DFT results

Formula & Space group & Case & Method & Phonon frequency below which 50% of the heat is carried for a grain size of 100 nm [cm⁻¹] & Phonon frequency below which 90% of the heat is carried for a grain size of 100 nm [cm⁻¹] \\
\hline
Ba2AlSbO6 & Fm-3m & temperature: 600 K & r2SCAN meta-GGA & 97 & 359 \\
CsLaCdTe3 & Cmcm & temperature: 300 K & r2SCAN+rVV10 & 32 & 98 \\
BeGeAsP & Cc & at 600 K & r2SCAN meta-GGA & 88 & 174 \\
HgBeTe2 & Pna2_1 & temperature: 300 K & r2SCAN+rVV10 & 26 & 102 \\
Pb3P4O13 & P-1 & at 300 K & r2SCAN meta-GGA & 34 & 466 \\
CuGaSnSe4 & I-4 & temperature: 600 K & r2SCAN+rVV10 & 40 & 68 \\
bismuth metaphosphate & P2_1/c & temperature: 300 K & r2SCAN meta-GGA & 50 & 319 \\
Ca2HfTiO6 & P2_1/c & temperature: 300 K & r2SCAN meta-GGA & 87 & 287 \\
Pr3WO6Cl3 & P6_3/m & temperature: 600 K & r2SCAN meta-GGA & 59 & 372 \\
Sr2Zr7O16 & R-3 & temperature: 300 K & r2SCAN meta-GGA & 88 & 198 \\
BaCaVO(PO4)2 & P2_1/c & temperature: 300 K & r2SCAN+U & 55 & 334 \\
ferric bromide & R-3 & temperature: 600 K & r2SCAN+U+rVV10 & 40 & 92 \\